DFT results

[PBEsol+DMFT] TaCoAl2 in P4/mmm, No. 123: electronic heat capacity coefficient γ = 5.836 mJ/(mol K²)
[PBEsol+DMFT] FeBe3 in P4/mmm, No. 123, +0.8% uniaxial strain parallel to [110] (remark: not the ground state): electronic heat capacity coefficient γ = 22.056 mJ/(mol K²)
[PBEsol+DMFT] Fe8S4TeSe3 in I4mm, No. 107: electronic heat capacity coefficient γ = 28.19 mJ/(mol K²)
[PBEsol+DMFT] LaRuFeSi2 in I-4m2, No. 119: electronic heat capacity coefficient γ = 8.575 mJ/(mol K²)